DFT results

Within r2SCAN+rVV10, C4H12BKO12Sr (P1) is found to have an electric field gradient Vzz at K of 1.84 ×10²¹ V/m², an EFG asymmetry parameter η at the K site of 0.99, an abs(CQ) for K of 2.68 MHz, a max. NQR freq. (K) of 1.54 MHz, an electric field gradient Vzz at Sr of 4.41 ×10²¹ V/m² and an EFG asymmetry parameter η at the Sr site of 0.29.

BiCuSnSe3 (P2_1/m) was studied in r2SCAN+rVV10, where its electric field gradient Vzz at Bi equals 2.68 ×10²¹ V/m², its EFG asymmetry parameter η at the Bi site equals 0.96, its abs(CQ) for Bi equals 27.4 MHz, its max. NQR freq. (Bi) equals 4.20 MHz, its electric field gradient Vzz at Cu equals 0.90 ×10²¹ V/m² and its EFG asymmetry parameter η at the Cu site equals 0.68.

NiPd3Sn6 (P21/c) was studied in DFT (r2SCAN), where its electric field gradient Vzz at Ni equals -0.61 ×10²¹ V/m², its EFG asymmetry parameter η at the Ni site equals 0.86, its abs(CQ) for Ni equals 2.38 MHz and its max. NQR freq. (Ni) equals 1.33 MHz.

Within r2SCAN+rVV10, BaLa5Te6 (C2/m) is found to have an electric field gradient Vzz at Ba of -0.70 ×10²¹ V/m², an EFG asymmetry parameter η at the Ba site of 0.41, an abs(CQ) for Ba of 4.00 MHz and a max. NQR freq. (Ba) of 2.05 MHz.

Within DFT (r2SCAN), LaRh5P2 (Immm) is found to have an electric field gradient Vzz at La of 3.83 ×10²¹ V/m², an EFG asymmetry parameter η at the La site of 0.62, an abs(CQ) for La of 19.1 MHz, a max. NQR freq. (La) of 3.92 MHz, an electric field gradient Vzz at P of 5.04 ×10²¹ V/m² and an EFG asymmetry parameter η at the P site of 0.18.

Within r2SCAN+rVV10, Bi2MnS4 (Fd-3m) is found to have an electric field gradient Vzz at Bi of -4.39 ×10²¹ V/m², an EFG asymmetry parameter η at the Bi site of 0.00, an abs(CQ) for Bi of 44.8 MHz, a max. NQR freq. (Bi) of 7.47 MHz, an electric field gradient Vzz at Mn of 0.00 ×10²¹ V/m² and an electric field gradient Vzz at S of 2.93 ×10²¹ V/m².

Within r2SCAN+U+rVV10, CuCd3Cl8 (C2/m) is found to have an electric field gradient Vzz at Cu of 20.4 ×10²¹ V/m², an EFG asymmetry parameter η at the Cu site of 0.06, an abs(CQ) for Cu of 108 MHz and a max. NQR freq. (Cu) of 54.3 MHz.

PbPdP2O7 (Pnma) was studied in DFT (r2SCAN), where its electric field gradient Vzz at Pb equals -10.2 ×10²¹ V/m² and its EFG asymmetry parameter η at the Pb site equals 0.17.

Within DFT (r2SCAN), RbRuAsO6 (P312) is found to have an electric field gradient Vzz at Rb of -1.65 ×10²¹ V/m², an EFG asymmetry parameter η at the Rb site of 0.00, an abs(CQ) for Rb of 5.32 MHz, a max. NQR freq. (Rb) of 2.66 MHz, an electric field gradient Vzz at Ru of -40.6 ×10²¹ V/m² and an EFG asymmetry parameter η at the Ru site of 0.00.

Within DFT (r2SCAN), CaLaNi4Sn2 (P-6m2) is found to have an electric field gradient Vzz at Ca of -2.92 ×10²¹ V/m², an EFG asymmetry parameter η at the Ca site of 0.00, an abs(CQ) for Ca of 2.88 MHz, a max. NQR freq. (Ca) of 0.618 MHz, an electric field gradient Vzz at La of -11.0 ×10²¹ V/m² and an EFG asymmetry parameter η at the La site of 0.00.

RbNpSn2Br8 (P2/m) was studied in r2SCAN+U, where its electric field gradient Vzz at Rb equals -1.41 ×10²¹ V/m², its EFG asymmetry parameter η at the Rb site equals 0.60, its abs(CQ) for Rb equals 4.57 MHz, its max. NQR freq. (Rb) equals 2.42 MHz, its electric field gradient Vzz at Sn equals -3.59 ×10²¹ V/m² and its EFG asymmetry parameter η at the Sn site equals 0.82.

Within r2SCAN+rVV10, HgMnTe2 (R3m) is found to have an electric field gradient Vzz at Mn of 0.07 ×10²¹ V/m² and an EFG asymmetry parameter η at the Mn site of 0.00.

TlTiO(PO4) (Pnna) was studied in DFT (r2SCAN), where its electric field gradient Vzz at Tl equals -16.4 ×10²¹ V/m² and its EFG asymmetry parameter η at the Tl site equals 0.82.

Within DFT (r2SCAN), MnPd14Ga (P4/mmm) is found to have an electric field gradient Vzz at Mn of -0.39 ×10²¹ V/m², an EFG asymmetry parameter η at the Mn site of 0.00, an abs(CQ) for Mn of 3.13 MHz, a max. NQR freq. (Mn) of 0.939 MHz, an electric field gradient Vzz at Ga of -1.09 ×10²¹ V/m² and an EFG asymmetry parameter η at the Ga site of 0.00.

Y2VO5 (C2/c) was studied in r2SCAN+U, where its electric field gradient Vzz at V equals 5.17 ×10²¹ V/m², its EFG asymmetry parameter η at the V site equals 0.93, its abs(CQ) for V equals 6.50 MHz and its max. NQR freq. (V) equals 1.26 MHz.

Within r2SCAN+rVV10, Ba2LaUS6 (P2_1/c) is found to have an electric field gradient Vzz at Ba of -5.03 ×10²¹ V/m², an EFG asymmetry parameter η at the Ba site of 0.20, an abs(CQ) for Ba of 28.7 MHz, a max. NQR freq. (Ba) of 14.5 MHz, an electric field gradient Vzz at La of -1.76 ×10²¹ V/m² and an EFG asymmetry parameter η at the La site of 0.86.

RbTl2NpF8 (I-4m2) was studied in r2SCAN+U, where its electric field gradient Vzz at Rb equals -2.93 ×10²¹ V/m², its EFG asymmetry parameter η at the Rb site equals 0.08, its abs(CQ) for Rb equals 9.47 MHz, its max. NQR freq. (Rb) equals 4.74 MHz, its electric field gradient Vzz at F equals 6.72 ×10²¹ V/m² and its EFG asymmetry parameter η at the F site equals 0.26.

Within DFT (r2SCAN), Cr2MnGeN (Pmm2) is found to have an electric field gradient Vzz at Mn of -9.44 ×10²¹ V/m², an EFG asymmetry parameter η at the Mn site of 0.16, an abs(CQ) for Mn of 75.3 MHz, a max. NQR freq. (Mn) of 22.5 MHz, an electric field gradient Vzz at Ge of -1.04 ×10²¹ V/m² and an EFG asymmetry parameter η at the Ge site of 0.43.

NpCl4F (I4/m) was studied in r2SCAN+rVV10, where its electric field gradient Vzz at Cl equals 6.82 ×10²¹ V/m², its EFG asymmetry parameter η at the Cl site equals 0.36, its abs(CQ) for Cl equals 13.5 MHz, its max. NQR freq. (Cl) equals 6.88 MHz, its electric field gradient Vzz at F equals 6.61 ×10²¹ V/m² and its EFG asymmetry parameter η at the F site equals 0.36.

Within DFT (r2SCAN), Hf2AlN (R-3m) is found to have an electric field gradient Vzz at Hf of 7.13 ×10²¹ V/m², an EFG asymmetry parameter η at the Hf site of 0.00, an abs(CQ) for Hf of 581 MHz, a max. NQR freq. (Hf) of 125 MHz, an electric field gradient Vzz at Al of -5.05 ×10²¹ V/m² and an EFG asymmetry parameter η at the Al site of 0.00.

Within DFT (r2SCAN), SrBiPtO6 (P312) is found to have an electric field gradient Vzz at Sr of -4.71 ×10²¹ V/m², an EFG asymmetry parameter η at the Sr site of 0.00, an abs(CQ) for Sr of 34.7 MHz, a max. NQR freq. (Sr) of 5.79 MHz, an electric field gradient Vzz at Bi of 21.2 ×10²¹ V/m² and an EFG asymmetry parameter η at the Bi site of 0.00.

AuBe (P2_13) was studied in DFT (r2SCAN), where its electric field gradient Vzz at Be equals -0.15 ×10²¹ V/m², its EFG asymmetry parameter η at the Be site equals 0.00, its abs(CQ) for Be equals 0.189 MHz and its max. NQR freq. (Be) equals 0.095 MHz.

Sr2AlSnS5 (Cmc2_1) was studied in DFT (r2SCAN), where its electric field gradient Vzz at Al equals -1.16 ×10²¹ V/m², its EFG asymmetry parameter η at the Al site equals 0.73, its abs(CQ) for Al equals 4.13 MHz, its max. NQR freq. (Al) equals 1.14 MHz, its electric field gradient Vzz at Sn equals -5.72 ×10²¹ V/m² and its EFG asymmetry parameter η at the Sn site equals 0.35.

Within DFT (r2SCAN), CaCo2Ge2 (I4/mmm) is found to have an electric field gradient Vzz at Ca of -1.56 ×10²¹ V/m², an EFG asymmetry parameter η at the Ca site of 0.00, an abs(CQ) for Ca of 1.54 MHz, a max. NQR freq. (Ca) of 0.329 MHz, an electric field gradient Vzz at Co of -2.77 ×10²¹ V/m² and an EFG asymmetry parameter η at the Co site of 0.00.